DFT results

According to GFN1-xTB (tight binding), Mo₃ReS₈ [Pmm2] (remark: doubtful: it relaxed to a cell whose proportions differ from the given one's by over 8%) has a volume of the conventional unit cell of 212.8 Å³, a number of formula units Z of 1 and a volume per atom of 17.74 Å³.